First-principles data

WMoS4 (C2/m), nanosheet, 1 layer thick
functional: MACE-MPA-0+D3(BJ) (machine-learned potential)
energy of cleavage: 0.52 J/m^2

TiVTe4 (P2/m), nanosheet, 2-layer stack
functional: rVV10
energy of cleavage: 0.49 J/m^2

tungstenite (WS2) (P63/mmc), nanosheet, 3-layer stack
functional: rev-vdW-DF2
energy of cleavage: 0.39 J/m^2

HfSSe (C2/m), sheet, 3 layers
functional: r2SCAN+D3(BJ)
energy of cleavage: 0.34 J/m^2

O3I (P-1), nanosheet, 2-layer stack
functional: PBE+D3(BJ)
energy of cleavage: 0.31 J/m^2

1T-PtSe2 (P-3m1), sheet, 2 layers
functional: PBE+D3(BJ)
energy of cleavage: 0.71 J/m^2

W3MoTe7Se (Pm), nanosheet, 2-layer stack
functional: PBE+D3(BJ)
energy of cleavage: 0.58 J/m^2

BiSbSTe2 (R3m), nanosheet, 3-layer stack
functional: PET-OMat-S+D3(BJ) (machine-learned potential)
energy of cleavage: 0.42 J/m^2

ZnWO4 (C2/c), sheet, 1 layer
functional: PBE+D3(BJ)
energy of cleavage: 0.36 J/m^2

CaBiS2F (P4/nmm), nanosheet, 2-layer stack
functional: r2SCAN+D3(BJ)-ATM
energy of cleavage: 0.51 J/m^2

t-BaSnF4, nanosheet, 1 layer thick
functional: SevenNet-0+D3(BJ) (machine-learned potential)
energy of cleavage: 0.21 J/m^2

HfZrSe2Te2 (P2/m), nanosheet, 1 layer thick
functional: PBE+D3(BJ)
energy of cleavage: 0.48 J/m^2

BiTeI (P3m1), nanosheet, 2-layer stack
functional: revPBE+D3(BJ)
energy of cleavage: 0.47 J/m^2

SnSeTe (P3m1), nanosheet, 4-layer stack
functional: PBE+D3(BJ)
energy of cleavage: 0.51 J/m^2

2H-WSSe (P63mc), sheet, 1 layer
functional: PBE+D3(BJ)
energy of cleavage: 0.59 J/m^2

Ga6TeSe5 (Cm), nanosheet, 2-layer stack
functional: PBE+D3(BJ)
remark: doubtful
energy of cleavage: 0.33 J/m^2